First-principles data

| compound | symmetry | method | result |
|---|---|---|---|
| CsNa$_2$Cu$_2$Cl$_6$ | P$\bar{1}$, triclinic | r2SCAN+rVV10 | hull distance 93 meV per atom; atomisation energy per atom 3.22 eV per atom; electronic density of states at the Fermi level N(E$_F$) 0.56 per eV per atom; Sommerfeld constant without mass enhancement 14.4 mJ/(mol K²); crystal density 2.95 g/cc |
| Pd2AsTe | P-6m2 | r²SCAN | hull distance 85 meV per atom; atomisation energy per atom 3.63 eV per atom; electronic density of states at the Fermi level N(E$_F$) 0.51 per eV per atom; Sommerfeld constant without mass enhancement 4.84 mJ/(mol K²); crystal density 8.77 g/cc; ΔE$_f$ with SOC -0.287 eV per atom |
| VIr$_2$Zn | P4/mmm, tetragonal | r²SCAN | hull distance 14 meV per atom; atomisation energy per atom 5.57 eV per atom; electronic density of states at the Fermi level N(E$_F$) 0.54 per eV per atom; Sommerfeld constant without mass enhancement 5.08 mJ/(mol K²); crystal density 15.17 g/cc; ΔE$_f$ with SOC -0.456 eV per atom |
| AgZn$_4$Ga | C2/m, monoclinic | r²SCAN | hull distance 72 meV per atom; atomisation energy per atom 1.89 eV per atom; electronic density of states at the Fermi level N(E$_F$) 0.26 per eV per atom; Sommerfeld constant without mass enhancement 3.72 mJ/(mol K²); crystal density 7.79 g/cc |
| Nb5Rh4Au | P4/mmm | r²SCAN | hull distance 7 meV per atom; atomisation energy per atom 6.13 eV per atom; electronic density of states at the Fermi level N(E$_F$) 0.82 per eV per atom; Sommerfeld constant without mass enhancement 19.3 mJ/(mol K²); crystal density 11.16 g/cc; ΔE$_f$ with SOC -0.401 eV per atom |
| MgNbNi6 | P4/mmm | r²SCAN | hull distance 6 meV per atom; atomisation energy per atom 4.71 eV per atom; electronic density of states at the Fermi level N(E$_F$) 0.53 per eV per atom; Sommerfeld constant without mass enhancement 9.92 mJ/(mol K²); crystal density 8.24 g/cc |
| CsHgPo | Immm | r2SCAN+rVV10 | hull distance 0.0 meV per atom; atomisation energy per atom 1.99 eV per atom; electronic density of states at the Fermi level N(E$_F$) 0.018 per eV per atom; Sommerfeld constant without mass enhancement 0.12 mJ/(mol K²); crystal density 7.16 g/cc; ΔE$_f$ with SOC -0.658 eV per atom |
| NbRu | Pmma, orthorhombic | r²SCAN | hull distance 18 meV per atom; atomisation energy per atom 6.66 eV per atom; electronic density of states at the Fermi level N(E$_F$) 0.36 per eV per atom; Sommerfeld constant without mass enhancement 1.70 mJ/(mol K²); crystal density 10.2 g/cc |